Nb6WAl (space group Amm2) by r²SCAN -> ΔE_hull 44 meV/atom, cohesive energy Ec 6.37 eV atom⁻¹, D(EF) 0.75 per eV per atom, unrenormalised electronic heat capacity coefficient 14.16 mJ/(mol K²), ρ 9.18 g cm⁻³, ΔEf with SOC -0.098 eV atom⁻¹
MnPd3Pt3 (space group R-3) by r²SCAN -> ΔE_hull 35 meV/atom, cohesive energy Ec 4.91 eV atom⁻¹, D(EF) 1.16 per eV per atom, unrenormalised electronic heat capacity coefficient 19.18 mJ/(mol K²), ρ 15.17 g cm⁻³, ΔEf with SOC -0.255 eV atom⁻¹
NbRhIr2 (space group P4/mmm) by r²SCAN -> ΔE_hull 3 meV/atom, cohesive energy Ec 7.18 eV atom⁻¹, D(EF) 0.37 per eV per atom, unrenormalised electronic heat capacity coefficient 3.48 mJ/(mol K²), ρ 16.39 g cm⁻³, ΔEf with SOC -0.647 eV atom⁻¹
intermetallic La3IrGa (space group C2/m) by r²SCAN -> ΔE_hull 99 meV/atom, cohesive energy Ec 4.94 eV atom⁻¹, D(EF) 0.94 per eV per atom, unrenormalised electronic heat capacity coefficient 11.05 mJ/(mol K²), ρ 7.66 g cm⁻³, ΔEf with SOC -0.574 eV atom⁻¹
intermetallic YAg7Ga5 (space group Imm2) by r²SCAN -> ΔE_hull 66 meV/atom, cohesive energy Ec 3.08 eV atom⁻¹, D(EF) 0.29 per eV per atom, unrenormalised electronic heat capacity coefficient 8.8 mJ/(mol K²), ρ 8.69 g cm⁻³
intermetallic Ag6Sn (space group R-3m) by r²SCAN -> ΔE_hull 37 meV/atom, cohesive energy Ec 2.89 eV atom⁻¹, D(EF) 0.25 per eV per atom, unrenormalised electronic heat capacity coefficient 4.20 mJ/(mol K²), ρ 9.97 g cm⁻³, ΔEf with SOC 0.039 eV atom⁻¹
Rb3LiZn2F9 (space group P-3m1) by r²SCAN -> ΔE_hull 3 meV/atom, cohesive energy Ec 3.70 eV atom⁻¹, D(EF) 0.20 per eV per atom, unrenormalised electronic heat capacity coefficient 7.2 mJ/(mol K²), ρ 4.59 g cm⁻³
Mg14GaSi (space group Amm2) by r²SCAN -> ΔE_hull 90 meV/atom, cohesive energy Ec 1.95 eV atom⁻¹, D(EF) 0.37 per eV per atom, unrenormalised electronic heat capacity coefficient 13.8 mJ/(mol K²), ρ 2.13 g cm⁻³
Ag6SeCl12 (space group R-3) by r2SCAN+rVV10 -> ΔE_hull 40 meV/atom, cohesive energy Ec 2.56 eV atom⁻¹, D(EF) 0.38 per eV per atom, unrenormalised electronic heat capacity coefficient 17.1 mJ/(mol K²), ρ 4.37 g cm⁻³
intermetallic Mn2AgAu8 (space group C2/m) by r²SCAN -> ΔE_hull 20 meV/atom, cohesive energy Ec 3.51 eV atom⁻¹, D(EF) 0.32 per eV per atom, unrenormalised electronic heat capacity coefficient 8.2 mJ/(mol K²), ρ 15.8 g cm⁻³, ΔEf with SOC -0.176 eV atom⁻¹
cobalt gold tantalum selenide (Co2AuTa4Se12) (space group C2/m) by r2SCAN+rVV10 -> ΔE_hull 7 meV/atom, cohesive energy Ec 4.90 eV atom⁻¹, D(EF) 0.22 per eV per atom, unrenormalised electronic heat capacity coefficient 10.1 mJ/(mol K²), ρ 8.08 g cm⁻³, ΔEf with SOC -0.711 eV atom⁻¹
intermetallic YGaAl (space group C2/m) by r²SCAN -> ΔE_hull 34 meV/atom, cohesive energy Ec 4.16 eV atom⁻¹, D(EF) 0.50 per eV per atom, unrenormalised electronic heat capacity coefficient 3.57 mJ/(mol K²), ρ 5.01 g cm⁻³
Ta2PdAl3 (space group P63/mmc) by r²SCAN -> ΔE_hull 0.0 meV/atom, cohesive energy Ec 5.71 eV atom⁻¹, D(EF) 0.29 per eV per atom, unrenormalised electronic heat capacity coefficient 4.14 mJ/(mol K²), ρ 9.88 g cm⁻³, ΔEf with SOC -0.576 eV atom⁻¹
intermetallic CaLa6Mg (space group C2/m) by r²SCAN -> ΔE_hull 65 meV/atom, cohesive energy Ec 3.40 eV atom⁻¹, D(EF) 1.28 per eV per atom, unrenormalised electronic heat capacity coefficient 24.08 mJ/(mol K²), ρ 5.11 g cm⁻³
intermetallic EuAgBi (space group P6_3/mmc) by r2SCAN+rVV10 -> ΔE_hull 16 meV/atom, cohesive energy Ec 3.39 eV atom⁻¹, D(EF) 0.16 per eV per atom, unrenormalised electronic heat capacity coefficient 1.14 mJ/(mol K²), ρ 9.35 g cm⁻³, ΔEf with SOC -0.668 eV atom⁻¹
GdHCl (space group R-3m) by r2SCAN+rVV10 -> ΔE_hull 0.0 meV/atom, cohesive energy Ec 4.30 eV atom⁻¹, D(EF) 0.13 per eV per atom, unrenormalised electronic heat capacity coefficient 0.90 mJ/(mol K²), ρ 5.63 g cm⁻³
intermetallic VCoPdPt (space group I-4m2) by r²SCAN -> ΔE_hull 83 meV/atom, cohesive energy Ec 5.09 eV atom⁻¹, D(EF) 0.51 per eV per atom, unrenormalised electronic heat capacity coefficient 4.84 mJ/(mol K²), ρ 12.45 g cm⁻³, ΔEf with SOC -0.285 eV atom⁻¹
intermetallic Y6Ir2Sn (space group Immm) by r²SCAN -> ΔE_hull 44 meV/atom, cohesive energy Ec 5.42 eV atom⁻¹, D(EF) 0.55 per eV per atom, unrenormalised electronic heat capacity coefficient 11.79 mJ/(mol K²), ρ 7.24 g cm⁻³, ΔEf with SOC -0.725 eV atom⁻¹
Pd8SbTe2 (space group C2/m) by r²SCAN -> ΔE_hull 29 meV/atom, cohesive energy Ec 3.95 eV atom⁻¹, D(EF) 0.42 per eV per atom, unrenormalised electronic heat capacity coefficient 10.9 mJ/(mol K²), ρ 10.7 g cm⁻³, ΔEf with SOC -0.312 eV atom⁻¹
intermetallic MnAu3In (space group P2_1/m) by r²SCAN -> ΔE_hull 47 meV/atom, cohesive energy Ec 3.42 eV atom⁻¹, D(EF) 0.26 per eV per atom, unrenormalised electronic heat capacity coefficient 3.05 mJ/(mol K²), ρ 14.12 g cm⁻³, ΔEf with SOC -0.254 eV atom⁻¹
intermetallic Zr6ZnIn (space group P4/mmm) by r²SCAN -> ΔE_hull 17 meV/atom, cohesive energy Ec 4.96 eV atom⁻¹, D(EF) 0.92 per eV per atom, unrenormalised electronic heat capacity coefficient 17.36 mJ/(mol K²), ρ 7.07 g cm⁻³
cesium lead uranium selenide (Cs3PbU3Se8) (space group R-3m) by r2SCAN+rVV10 -> ΔE_hull 0.0 meV/atom, cohesive energy Ec 4.49 eV atom⁻¹, D(EF) 0.29 per eV per atom, unrenormalised electronic heat capacity coefficient 10.3 mJ/(mol K²), ρ 6.15 g cm⁻³, ΔEf with SOC -1.470 eV atom⁻¹
tin arsenide (SnAs2) (space group Pa-3) by r2SCAN+rVV10 -> ΔE_hull 23 meV/atom, cohesive energy Ec 3.24 eV atom⁻¹, D(EF) 0.28 per eV per atom, unrenormalised electronic heat capacity coefficient 2.01 mJ/(mol K²), ρ 6.23 g cm⁻³, ΔEf with SOC -0.045 eV atom⁻¹
intermetallic Pd2AuBi4 (space group R-3m) by r2SCAN+rVV10 -> ΔE_hull 16 meV/atom, cohesive energy Ec 3.45 eV atom⁻¹, D(EF) 0.36 per eV per atom, unrenormalised electronic heat capacity coefficient 5.95 mJ/(mol K²), ρ 11.99 g cm⁻³, ΔEf with SOC -0.124 eV atom⁻¹
intermetallic Ni2Pd3Pt (space group C2/m) by r²SCAN -> ΔE_hull 19 meV/atom, cohesive energy Ec 4.59 eV atom⁻¹, D(EF) 0.77 per eV per atom, unrenormalised electronic heat capacity coefficient 10.86 mJ/(mol K²), ρ 12.69 g cm⁻³, ΔEf with SOC -0.036 eV atom⁻¹
zirconium niobium carbide (ZrNbC2) (space group P4/mmm) by r²SCAN -> ΔE_hull 33 meV/atom, cohesive energy Ec 7.65 eV atom⁻¹, D(EF) 0.30 per eV per atom, unrenormalised electronic heat capacity coefficient 2.80 mJ/(mol K²), ρ 7.15 g cm⁻³
Ti2Zn2Ga (space group Cmmm) by r²SCAN -> ΔE_hull 135 meV/atom, cohesive energy Ec 3.28 eV atom⁻¹, D(EF) 0.66 per eV per atom, unrenormalised electronic heat capacity coefficient 7.80 mJ/(mol K²), ρ 6.34 g cm⁻³
intermetallic Y2CoPt3Al4 (space group P-4m2) by r²SCAN -> ΔE_hull 67 meV/atom, cohesive energy Ec 5.46 eV atom⁻¹, D(EF) 0.61 per eV per atom, unrenormalised electronic heat capacity coefficient 14.3 mJ/(mol K²), ρ 8.62 g cm⁻³, ΔEf with SOC -1.015 eV atom⁻¹
intermetallic TiV5Pt2 (space group P-4m2) by r²SCAN -> ΔE_hull 16 meV/atom, cohesive energy Ec 5.45 eV atom⁻¹, D(EF) 0.87 per eV per atom, unrenormalised electronic heat capacity coefficient 16.40 mJ/(mol K²), ρ 10.25 g cm⁻³, ΔEf with SOC -0.538 eV atom⁻¹
intermetallic CaRh2Al10 (space group Cmcm) by r²SCAN -> ΔE_hull 0.0 meV/atom, cohesive energy Ec 4.33 eV atom⁻¹, D(EF) 0.16 per eV per atom, unrenormalised electronic heat capacity coefficient 4.8 mJ/(mol K²), ρ 4.07 g cm⁻³
intermetallic Mg2Tl (space group P-62m) by r²SCAN -> ΔE_hull 0.0 meV/atom, cohesive energy Ec 1.90 eV atom⁻¹, D(EF) 0.34 per eV per atom, unrenormalised electronic heat capacity coefficient 2.40 mJ/(mol K²), ρ 6.08 g cm⁻³, ΔEf with SOC -0.100 eV atom⁻¹; vs lab value: Mg2Tl (Fe2P type, P-62m): density 6.05 g/cm³ (powder, X-ray density)
intermetallic Ni3Pd (space group Pmm2) by r²SCAN -> ΔE_hull 110 meV/atom, cohesive energy Ec 4.41 eV atom⁻¹, D(EF) 1.30 per eV per atom, unrenormalised electronic heat capacity coefficient 12.24 mJ/(mol K²), ρ 9.88 g cm⁻³